Calculated properties

scandium hafnium tantalum oxide ScHfTaO6 (P42nm, no. 102)
functional: r2SCAN meta-GGA
shear modulus: 106 GPa
Young's modulus: 273 GPa
Poisson ratio: 0.29
density: 7.64 g/cm³
hydrostatic bulk modulus: 216 GPa
universal anisotropy index: 1.6

RbCsMgBrCl3 (I4mm, no. 107), +3% (001) biaxial strain
functional: WC
lowest optical phonon at the zone centre (negative if imaginary): 45.37 cm⁻¹

ordered Ac2Si0.5Ge0.5I2 (P2/m, no. 10), +2.4% (001) biaxial strain
functional: rev-vdW-DF2
longest distance from Ac to its first shell of neighbours: 3.426 Å
strain normal to the (001) plane: -2.055 %

CaSc2Ni (Pmc21)
functional: r2SCAN meta-GGA
density: 3.15 g/cm³
energy above competing phases: 19 meV/atom
cohesive energy: 3.93 eV/atom
states at Fermi level: 0.93 per eV per atom